First-principles data

Crystal & System & Functional & Remark & Result \\
\hline
Bi in place of As or P at the interface of In0.5Ga0.5P on GaAs(001) & 0.78×10¹⁴ per cm² & r²SCAN & - & segregation energy (from the interior of GaAs) -0.01 eV; segregation energy (from the interior of In0.5Ga0.5P) -0.11 eV; shift of the band offsets (In0.5Ga0.5P less GaAs) 0.00 eV \\
substitutional P on the As site at the Al$_{0.25}$Ga$_{0.75}$As/GaAs(001) interface & impurity sheet density 1.56×10¹⁴ cm⁻² & HSE06 & - & segregation energy (from the interior of GaAs) -0.03 eV; segregation energy (from the interior of Al0.25Ga0.75As) 0.00 eV; partition energy (inside Al0.25Ga0.75As less inside GaAs) -0.03 eV; shift of the band offsets (Al0.25Ga0.75As less GaAs) 0.00 eV \\
In impurity on the Ga site at the Pd(001)/GaAs(001) interface & impurity sheet density 1.56×10¹⁴ cm⁻² & r²SCAN & an idealized interface; this method failed its lab check on Si and Ge & segregation energy (from the interior of GaAs) -0.09 eV; shift of the electron barrier (doped less clean) 0.04 eV \\
NiSi(010)/Si(001) interface with Al substituted for Si & impurity sheet density 0.84×10¹⁴ cm⁻² & r²SCAN & an idealized interface; this method failed its lab check & segregation energy (from the interior of Si) -1.50 eV; segregation energy (from the interior of NiSi) -0.15 eV; shift of the electron barrier (doped less clean) 0.01 eV \\